C₁₂H₂₃BrO₃ in P1̄; r2SCAN+rVV10; electron effective mass mn* (density of states) 4.8 m_e; Nc at 300 K 2.7e+20 per cm³; CB1–CB2 separation 0.57 eV; hole effective mass mh* 22 m_e; DOS effective mass m*_DOS (holes) 11 m_e; hole effective density of states (Nv) at 300 K 8.6e+20 per cm³